r²SCAN+U predicts that MnRhZrO5 [P21/c] has a cell volume (64 atoms) of 690.6 Å³ and a volume per atom of 10.79 Å³.
r²SCAN+U predicts that Cd2Mn3O8 [No. 12] has a volume of the conventional unit cell (26 atoms) of 293.3 Å³.